Simulation summary

When Cl on S's site in GaS (space group R-3m) is calculated with hybrid DFT (HSE06), the transition level ε(+/-) measured from the VBM is 1.74 eV and the transition level ε(+/-) measured down from the CBM is 0.68 eV.

We ran r2SCAN with HSE06 band edges on a Mg substitutional on In (Mg$_{In}$) in InBa$_{2}$SbO$_{6}$ (space group Fm$\bar{3}$m) (remark: further charges may be stable) and found that its transition level ε(0/-) measured from the VBM is 0.73 eV and its transition level ε(0/-) measured down from the CBM is 1.89 eV.

When a vacancy on the Te sublattice (V$_{Te}$) in Mg$_{4}$Te$_{3}$S (space group Pmn2$_{1}$) (crystallographic site 2a located at 0, 0.16, 0.61) is calculated with DD-RSH-CAM, the transition level ε(2+/0) measured from the VBM is 2.43 eV, the transition level ε(2+/0) measured down from the CBM is 1.60 eV, the transition level ε(0/-) measured from the VBM is 3.39 eV, the transition level ε(0/-) measured down from the CBM is 0.64 eV, the transition level ε(-/2-) measured from the VBM is 3.78 eV and the transition level ε(-/2-) measured down from the CBM is 0.25 eV.

We ran hybrid DFT (HSE06) on a P substitutional on Si (P$_{Si}$) in BaGeSiS$_{4}$ (space group P2$_{1}$/m) and found that its transition level ε(+/-) measured from the VBM is 1.84 eV and its transition level ε(+/-) measured down from the CBM is 1.56 eV.

We ran r2SCAN with HSE06 band edges on a vacancy on the Ta sublattice (V$_{Ta}$) in Ta$_{2}$Ca$_{4}$O$_{9}$ (space group P2$_{1}$/c) (crystallographic site 4e, x/a = 0.17, y/b = 0.51, z/c = 0.34) and found that its transition level ε(3-/5-) measured from the VBM is 3.07 eV and its transition level ε(3-/5-) measured down from the CBM is 2.51 eV.

We ran hybrid DFT (HSE06) on Ta at an interstitial site (Ta$_{i}$) in galena (lead sulphide) (remark: further charges may be stable) and found that its transition level ε(5+/4+) measured from the VBM is 0.78 eV, its transition level ε(5+/4+) measured down from the CBM is 0.03 eV, its transition level ε(4+/3+) measured from the VBM is 0.79 eV, its transition level ε(4+/3+) measured down from the CBM is 0.02 eV, its transition level ε(3+/2+) measured from the VBM is 0.81 eV and its transition level ε(3+/2+) measured down from the CBM is 0.00 eV.

We ran r2SCAN with HSE06 band edges on a F substitutional on O (F$_{O}$) in Ba$_{3}$P$_{6}$O$_{6}$N$_{8}$ (space group P$\bar{3}$) (remark: further charges may be stable) and found that its transition level ε(+/-) measured from the VBM is 2.85 eV and its transition level ε(+/-) measured down from the CBM is 3.17 eV.

We ran hybrid DFT (HSE06) on interstitial H in GaAlF6 (space group R-3) and found that its transition level ε(+/-) measured from the VBM is 6.90 eV and its transition level ε(+/-) measured down from the CBM is 2.02 eV.

When P on Si's site in β-Si3N4 (space group P63/m) is calculated with hybrid DFT (HSE06), the transition level ε(+/-) measured from the VBM is 4.02 eV and the transition level ε(+/-) measured down from the CBM is 1.76 eV.

We ran r2SCAN with HSE06 band edges on a F substitutional on O (F$_{O}$) in Bi$_{2}$BaB$_{4}$O$_{10}$ (space group P2$_{1}$/c) (crystallographic site 4e, x/a = 0.44, y/b = 0.12, z/c = 0.41) and found that its transition level ε(+/0) measured from the VBM is 3.48 eV and its transition level ε(+/0) measured down from the CBM is 1.22 eV.

We ran hybrid DFT (HSE06) on Cr at an interstitial site (Cr$_{i}$) in m-zirconium oxide (remark: further charges may be stable) and found that its transition level ε(4+/3+) measured from the VBM is 0.76 eV, its transition level ε(4+/3+) measured down from the CBM is 4.50 eV, its transition level ε(3+/2+) measured from the VBM is 2.21 eV, its transition level ε(3+/2+) measured down from the CBM is 3.05 eV, its transition level ε(2+/+) measured from the VBM is 3.77 eV and its transition level ε(2+/+) measured down from the CBM is 1.48 eV.

We ran r2SCAN+rVV10 with HSE06 band edges on a vacancy on the Se sublattice (V$_{Se}$) in Sn$_{2}$Hg$_{3}$Ag$_{4}$Se$_{9}$ (space group P1) (crystallographic site 1a located at -0.04, 0.34, 0.41) (remark: further charges may be stable) and found that its transition level ε(2+/0) measured from the VBM is 0.05 eV and its transition level ε(2+/0) measured down from the CBM is 0.95 eV.

We ran DD-RSH-CAM on a vacancy on the Ag sublattice (V$_{Ag}$) in Al$_{3}$AgAs$_{2}$Te$_{2}$ (space group P$\bar{4}$m2) and found that its transition level ε(0/-) measured from the VBM is 0.09 eV and its transition level ε(0/-) measured down from the CBM is 1.63 eV.

We ran hybrid DFT (HSE06) on a vacancy on the S sublattice (V$_{S}$) in Cu$_{3}$P$_{4}$S$_{3}$Br$_{3}$ (space group Pnma) (4c site (0.44, 0.25, 0.38)) and found that its transition level ε(0/-) measured from the VBM is 2.10 eV, its transition level ε(0/-) measured down from the CBM is 0.61 eV, its transition level ε(-/2-) measured from the VBM is 2.63 eV and its transition level ε(-/2-) measured down from the CBM is 0.08 eV.

We ran hybrid DFT (HSE06) on a Ta substitutional on Hf paired with a Si substitutional on Hf (Ta$_{Hf}$–Si$_{Hf}$) in ferroelectric orthorhombic hafnium dioxide (remark: some electrons of Si_Hf–Ta_Hf(-4) may be the host's own; some electrons of Si_Hf–Ta_Hf(-6) may be the host's own; Si_Hf–Ta_Hf(-6) may not be converged; the host may rearrange around Si_Hf–Ta_Hf(-6); the host may rearrange around Si_Hf–Ta_Hf(-4)) and found that its transition level ε(4-/6-) measured from the VBM is 5.71 eV and its transition level ε(4-/6-) measured down from the CBM is 0.37 eV.

When a native O interstitial (O$_{i}$) in AlGa$_{3}$O$_{6}$ (space group P$\bar{1}$) is calculated with r2SCAN with HSE06 band edges (remark: further charges may be stable), the transition level ε(+/0) measured from the VBM is 1.31 eV, the transition level ε(+/0) measured down from the CBM is 3.32 eV, the transition level ε(0/2-) measured from the VBM is 3.18 eV and the transition level ε(0/2-) measured down from the CBM is 1.45 eV.

When a Sb substitutional on Sn (Sb$_{Sn}$) in SnCuEr$_{3}$S$_{7}$ (space group P6$_{3}$) is calculated with r2SCAN with HSE06 band edges (remark: 4f levels left out), the transition level ε(+/0) measured from the VBM is 1.23 eV, the transition level ε(+/0) measured down from the CBM is 1.25 eV, the transition level ε(0/-) measured from the VBM is 1.39 eV and the transition level ε(0/-) measured down from the CBM is 1.10 eV.

We ran r2SCAN+rVV10 with HSE06 band edges on a P-on-In antisite defect (P$_{In}$) in In$_{2}$AsP (space group P$\bar{4}$m2) and found that its transition level ε(2+/+) measured from the VBM is 0.63 eV, its transition level ε(2+/+) measured down from the CBM is 0.25 eV, its transition level ε(+/0) measured from the VBM is 0.81 eV and its transition level ε(+/0) measured down from the CBM is 0.07 eV.

When a native Cd interstitial (Cd$_{i}$) in BeCd$_{3}$Te$_{4}$ (space group P$\bar{4}$3m) is calculated with hybrid DFT (HSE06) (remark: further charges may be stable), the transition level ε(2+/0) measured from the VBM is 1.14 eV and the transition level ε(2+/0) measured down from the CBM is 0.96 eV.

When a Mn substitutional on Al (Mn$_{Al}$) in Al$_{2}$CaSiO$_{6}$ (space group Cc) (crystallographic site 4a located at 0.3, 0.4, 0.97) is calculated with r2SCAN with HSE06 band edges (remark: further charges may be stable), the transition level ε(2+/+) measured from the VBM is 1.45 eV, the transition level ε(2+/+) measured down from the CBM is 5.19 eV, the transition level ε(-/2-) measured from the VBM is 6.16 eV and the transition level ε(-/2-) measured down from the CBM is 0.48 eV.

We ran hybrid DFT (HSE06) on Ti on Sc's site in amorphous Sc2O3 (mean over sites) (remark: this method failed its lab check; a learned potential made the glass) and found that its transition level ε(+/0) measured from the VBM is 3.69 eV, its transition level ε(+/0) measured down from the CBM is 1.80 eV, its transition level ε(0/-) measured from the VBM is 4.82 eV and its transition level ε(0/-) measured down from the CBM is 0.66 eV.

When a native O interstitial (O$_{i}$) in a-O$_{0.6364}$La$_{0.1818}$Si$_{0.1818}$ (site-averaged) is calculated with hybrid DFT (HSE06) (remark: this method failed its lab check; a learned potential made the glass), the transition level ε(0/-) measured from the VBM is 2.61 eV, the transition level ε(0/-) measured down from the CBM is 3.23 eV, the transition level ε(-/2-) measured from the VBM is 1.68 eV and the transition level ε(-/2-) measured down from the CBM is 4.15 eV.

When a vacancy of O next to a vacancy of O in cubic Y2O3 (space group Ia-3) is calculated with hybrid DFT (HSE06), the transition level ε(+/0) measured from the VBM is 4.57 eV, the transition level ε(+/0) measured down from the CBM is 1.08 eV, the transition level ε(0/-) measured from the VBM is 5.22 eV and the transition level ε(0/-) measured down from the CBM is 0.44 eV.

We ran hybrid DFT (HSE06) on a vacancy on the P sublattice (V$_{P}$) in TlLiHPO$_{3}$ (space group C2) and found that its transition level ε(2-/3-) measured from the VBM is 3.18 eV and its transition level ε(2-/3-) measured down from the CBM is 1.96 eV.